Computed values

Task: estimate the r²SCAN+rVV10 result for ordered Sc0.2Ga0.8N in #156.
Answer: density ρ 5.70 g/cc and E_coh 4.96 eV/atom

Task: estimate the r²SCAN result for chalcopyrite CuGaS2 in I-42d.
Answer: density ρ 4.41 g/cc and E_coh 3.87 eV/atom
Measurements on it find a density of 4.35 g/cm³ (gallite, calculated from X-ray cell).

Q: What does r²SCAN give for Y2Co2IrB6 in #65?
A: The density ρ is 7.72 g/cc, the ΔE vs. competing phases is 28 meV/atom, the E_coh is 6.24 eV/atom and the DOS at the Fermi level is 0.38 per eV per atom.

Q: What does r²SCAN give for Sr2Sn in Pnma?
A: The density ρ is 4.25 g/cc, the ΔE vs. competing phases is -65 meV/atom and the E_coh is 3.04 eV/atom.
Experiment gives it a density of 4.29 g/cm³ (NiSiTi type, X-ray diffraction).